HfZr2TaSi4 (space group Pmm2) / PBE / unit-cell volume (Z = 1): 140.6 Å³
Zr4CoIrPt2Cu4Al4 (space group I-42m) / r2SCAN+rVV10 / unit-cell volume: 488.5 Å³ / number of formula units Z: 2 / volume per atom: 15.27 Å³
NbMoO5 (space group Amm2) / vdW-DF-C09 / cell volume V (14 atoms): 188.8 Å³ / volume per atom: 13.49 Å³
ScHf2Co9 (space group R-3m) / r²SCAN / cell volume (hexagonal axes, 36 atoms): 474.5 Å³
Ti3VC3N (space group R3m) / PBEsol / cell volume V (hexagonal axes, Z = 3): 226.3 Å³
α-Sr2CrO4 (space group I4/mmm) / PBEsol (remark: not the ground state) / volume of the conventional unit cell: 177.0 Å³ / number of atoms in the cell: 14 / volume per atom: 12.64 Å³
ScBO (space group P-3m1) / r²SCAN / unit cell volume (Z = 2): 73.92 Å³
LaPdGa (space group Imm2) / r²SCAN / conventional cell volume: 263.7 Å³ / number of atoms in the cell: 12
Ge3Si (space group R-3m) / r²SCAN / cell volume V (hexagonal axes): 529.7 Å³ / number of formula units Z: 6
La2YIr9 (space group R-3m) / r²SCAN / volume of the unit cell (hexagonal axes): 656.6 Å³ / number of atoms in the cell: 36 / volume per atom: 18.24 Å³
MnFeCoNi5 (space group Pmm2) / MEAM (force field) / volume of the conventional unit cell (Z = 1): 90.14 Å³
ScZn2Te3F (space group P-6m2) / PET-MAD-S 1.6 (machine-learned potential) / cell volume: 149.8 Å³ / number of formula units Z: 1
NbPd5Si (space group Cmmm) / PBEsol / unit cell volume: 210.1 Å³ / number of atoms in the cell: 14
NbRhCo4 (space group F-43m) / HSE06 (remark: doubtful) / volume of the unit cell: 308.7 Å³ / number of atoms in the cell: 24
MnPd5Sb (space group P4/mmm) / MACE-MPA-0 (machine-learned potential) / unit-cell volume (Z = 1): 119.6 Å³ / volume per atom: 17.09 Å³
HfTaC2 (space group R-3m) / PBEsol / unit cell volume (hexagonal axes): 138.2 Å³ / number of formula units Z: 3